Crystal	Space group	System	Method	Remark	Result	expt.
Y2MoN4	Pnma	-	DFT (r2SCAN)	-	calculated min. direct gap 2.01 eV	-
Ag1 Hg1 Mg2 Zn2	C2/m	+2.25% biaxial strain in (001), no Poisson relaxation	hybrid DFT (HSE06)	doubtful	ΔE vs. the undeformed cell 9.193 meV per atom	-
YNi6Zn6	Immm	(011) surface, no spin	DFT (r2SCAN)	-	workfunction 4.40 eV	-
Bi1 Hf1 Zr1	P4/nmm	-	DFT (r2SCAN)	-	electric field gradient V$_{zz}$ at Hf 10.2 ×10²¹ V/m²; electric field gradient asymmetry η at the hafnium nucleus 0.00; Hf quadrupolar coupling constant C$_Q$ (absolute value) 833 MHz; highest zero-field quadrupole resonance frequency of the Hf nuclei 179 MHz; electric field gradient V$_{zz}$ at Zr -7.47 ×10²¹ V/m²; electric field gradient asymmetry η at the zirconium nucleus 0.00	-
In1 Sc1 Se2	R3m	electrons	HSE06 with spin–orbit coupling	-	600 K Seebeck coefficient when doped to 1e+18 carriers per cubic centimeter -125 uV/K; 600 K Seebeck coefficient when doped to 1e+19 carriers per cubic centimeter -405 uV/K; 600 K Seebeck coefficient when doped to 1e+20 carriers per cubic centimeter -240 uV/K; 600 K Seebeck coefficient when doped to 1e+21 carriers per cubic centimeter -105 uV/K	-
alpha-AlAsO$_4$	-	O-site N, Wyckoff 6c, x = 0.12, y = 0.71, z = 0.79, in the chemical potential limit that most favors the defect	r2SCAN with HSE06 band edges	-	formation energy (charge +1, Fermi level at VBM) 2.78 eV; formation energy (charge 0, Fermi level at VBM) 4.24 eV; formation energy (charge -1, Fermi level at VBM) 7.91 eV	-
SrRhZn2	Cmcm	-	DFT (r2SCAN)	-	average volume per atom 21.2 Å3/atom	-
F5 Pd1 Rb3	P4/mbm	electrons	HSE06 with spin–orbit coupling	The electrons are so heavy that they may hop rather than move in bands, which the calculation assumes	300 K Seebeck coefficient when doped to 1e+18 carriers per cubic centimeter -796 uV/K; 300 K Seebeck coefficient when doped to 1e+19 carriers per cubic centimeter -598 uV/K; 300 K Seebeck coefficient when doped to 1e+20 carriers per cubic centimeter -399 uV/K; 300 K Seebeck coefficient when doped to 1e+21 carriers per cubic centimeter -194 uV/K	-
Ag2 Al2 S1 Se3	C2	-	DFT (r2SCAN)	-	largest thin-film piezoelectric coefficient e$_{31}$,f 0.40 C/m2; maximum harvesting FOM (e$_{31}$,f)²/(ε_0ε_r) 2.1 GPa	-
LaNiGeN	P4/nmm	-	DFT-PBEsol	-	average volume per atom 15.7 Å3/atom	-
B1 O1 Ti3	Cmcm	-	DFT (r2SCAN)	-	formation energy -1.53 eV atom⁻¹	-
C1 Hf2 Hg1	Cmcm	-	DFT (r2SCAN)	-	ρ 14.03 g/cm³; average nearest-neighbor distance 2.393 angstrom; length of lattice vector a 3.267 angstrom; cell parameter along the b axis 17.96 angstrom; cell length c 4.595 angstrom; average nearest-neighbor distance at the 2-coordinate Hg site 2.856 angstrom	-
Al5 Cu1 W2	P4/mmm	-	DFT (r2SCAN)	-	W 5d PDOS at E$_F$ (states/eV/W atom) 0.22; Cu 3d PDOS at E$_F$ (states/eV/Cu atom) 0.044; Al 3p PDOS at E$_F$ (states/eV/Al atom) 0.039	-
Ag2 Au2 Ba1 Ca1	P-3m1	-	DFT (LDA)	-	formation energy -0.50 eV atom⁻¹	-
Cu1 La2 Ni2	P4/mbm	-	DFT (r2SCAN)	-	optical absorption per unit volume of a small spherical particle in water between 400 and 700 nm 17 μm²/μm³; optical absorption per unit volume of a small spherical particle in water between 700 and 1350 nm 4.5 μm²/μm³	-
Ca2 Ir3 Pd1 Si4	P-4m2	-	DFT (r2SCAN)	-	ρλ product along the least favorable axis 29.3 ×10⁻¹⁶ Ω m²	-
Ag2 Hg1 S1 Se3 Si1	Cm	-	r2SCAN with spin–orbit coupling	The undoped crystal's own electrons and holes change the coefficient by 10 μV/K or more up to 10¹⁸ per cm³ at 600 K and up to 10¹⁹ at 900 K, and the second set's often at heavier doping and lower temperature too. Those values, of which some even have their sign reversed, hang on the gap, and on giving electrons and holes the same relaxation time. r2SCAN usually makes a gap too narrow. HSE06 gives these bands a gap of 1.21 eV	n$_i$(600 K) 5.3e+16 cm⁻³; n$_i$(900 K) 9.4e+17 cm⁻³	-
Ir3 Mo1 Zr4	I4/mmm	neutral Ir-on-Zr antisite, cell size N$_{atoms}$ = 32	vdW-DF2	-	average DOS within approximately ±0.4 eV of the Fermi level 0.613 states/eV per atom	-
C1 F1 K1 O3 Sr1	P-6m2	-	DFT (r2SCAN)	-	modulus of elasticity in shear 24 GPa; Young's modulus 62 GPa	-
As1 Bi1 O3	P2$_1$/c	(001) surface	r2SCAN+D4	-	surface ionisation energy 5.71 eV	-
Ag1 Ca1 O2	Cmmm	-	DFT (r2SCAN)	-	electric field gradient V$_{zz}$ at Ca 1.14 ×10²¹ V/m²; electric field gradient asymmetry η at the calcium nucleus 0.91; Ca quadrupolar coupling constant C$_Q$ (absolute value) 1.12 MHz; highest zero-field quadrupole resonance frequency of the Ca nuclei 0.219 MHz	-
NaAg2Be2F7	R32	-	DFT (r2SCAN)	-	formation energy -2.61 eV atom⁻¹	-
Sc2Sn3	Fdd2	-	DFT (r2SCAN)	-	density of states at the Fermi level 0.51 per eV per atom	-
Fe1 Sn3 V12	Pmmm	-	r2SCAN with spin–orbit coupling	-	spin magnetization μ₀M 0.08 T	-
Ag1 Ba1 Nb1 S4	P2$_1$/m	-	r2SCAN+rVV10	-	convex hull distance ΔE$_{hull}$ 64 meV per atom; atomization energy per atom 4.75 eV atom⁻¹; ρ 4.33 g/cm³	-
Er5Hg2Te2	Cmce	-	r2SCAN+rVV10	-	average volume per atom 26.6 Å3/atom	-
Br1 La3 O4	Cmcm	-	DFT (r2SCAN)	-	mean vibrational wavenumber of the La sublattice 141 cm⁻¹; mean vibrational wavenumber of the O sublattice 346 cm⁻¹; mean vibrational wavenumber of the Br sublattice 76 cm⁻¹	-
Fe7 H4 O24 P6	P-1	-	r2SCAN+U	-	modulus of elasticity in shear 40.6 GPa; Young's modulus 107 GPa; Poisson's ratio ν 0.32; ρ 3.66 g/cm³; hydrostatic bulk modulus 94.3 GPa; elastic anisotropy (universal index) 0.67	-
Am3 K2 O6	C2/m	-	DFT (r2SCAN)	-	J$_s$ 0.97 T; P(E$_F$) 100 %	-
La1 Li1 O6 Ra1 Te1	F-43m	-	DFT (r2SCAN)	-	electric field gradient V$_{zz}$ at Li 0.00 ×10²¹ V/m²; electric field gradient V$_{zz}$ at Ra 0.00 ×10²¹ V/m²; electric field gradient V$_{zz}$ at La 0.00 ×10²¹ V/m²; electric field gradient V$_{zz}$ at Te 0.00 ×10²¹ V/m²; electric field gradient V$_{zz}$ at O 8.97 ×10²¹ V/m²; electric field gradient asymmetry η at the oxygen nucleus 0.71	-
Mo	-	W–vacancy pair moving on the Mo sublattice	DFT (r2SCAN)	-	ΔE$_m$ for 3D migration 1.74 eV; highest transition-state energy among solute hops 1.74 eV; diffusivity activation energy E$_A$ 4.78 eV; E$_f$^vac 3.07 eV; solute–vacancy binding energy E$_b$ (E$_b$ > 0 for attraction) 0.02 eV	Mo (Im-3m): activation energy of diffusion 112.9 kcal/mol (for W)
Na2 O4 Sr1 Zn2	C2/m	-	DFT (r2SCAN)	-	convex hull distance ΔE$_{hull}$ 47 meV per atom; atomization energy per atom 3.88 eV atom⁻¹; ρ 4.18 g/cm³	-